Calculations on tetragonal LiAgAlGaS4 (I-4) with GGA-PBEsol yield a conventional cell volume (16 atoms) of 320.8 Å³. Calculations on hexagonal Sr3ZnAl3Si2 (P-62m) with MACE-MPA-0 (machine-learned potential) yield a cell volume V of 206.3 Å³, a number of atoms in the cell of 9 and a volume per atom of 22.92 Å³.